DFT results

LiAlSi in F-43m, at 2.5 GPa / GGA-PBEsol / lowest zone-centre optic mode frequency (negative when imaginary) 364.2 cm^-1
RuMo3N4 in P-6m2 / r²SCAN / lowest zone-centre optic mode frequency (negative when imaginary) -219.1 cm^-1
orthorhombic In3PSb2 in Imm2, orthorhombic / SCAN / average volume per atom 31.3 Å³ per atom
tetragonal thorium dicarbide in I4/mmm, tetragonal / r²SCAN / spectral width of the transparent region above the lowest plasmon frequency 0.06 eV / width of the hyperbolic energy window 0.00 eV / metric chroma (C*) 27 / CIE 1976 lightness (L*) 91 / a* 3 / b* 26
cubic PdAgCsCl6 in F-43m, cubic / HSE / theoretical energy band gap 0.82 eV
trigonal ZrNb2CN2 in P3m1, trigonal / GGA-PBEsol / lowest zone-centre optic mode frequency (negative when imaginary) 132.0 cm^-1
orthorhombic MoSeTe in Pnma, orthorhombic, 2D slab, 1 layer / PET-OMat-S+D3(BJ) (machine-learned potential) / cleavage energy 0.54 J/m^2
LiCaAs in P63/mmc / HSE / theoretical energy band gap 1.64 eV
triclinic Hg3Sb2F12 in P-1, triclinic / r2SCAN+D4 / average volume per atom 17.0 Å³ per atom
cubic Sn4Ni4TiHf3 in P-43m, cubic / GGA-PBEsol / ρ_calc 9.955 g cm⁻³ / mean nearest-neighbour distance 2.587 angstrom / lattice parameter a 5.997 angstrom / Hf–neighbour distance averaged over the 4 closest atoms 2.607 angstrom / Ti–neighbour distance averaged over the 4 closest atoms 2.567 angstrom
crystal of GaSb with zinc doping of 10^19.35 per cm³, thermally annealed at 700 °C following 700 °C growth at anion share 0.5 under hydrogen at 10^−1 bar / VASP (PBEsol with hybrid band edges) (remark: in holes, at the solubility limit) / common logarithm of the doping limit per cubic centimetre 20.33
orthorhombic BiLi2NaO4 in Cmmm, orthorhombic / GGA-PBEsol / formation enthalpy -1.51 eV per atom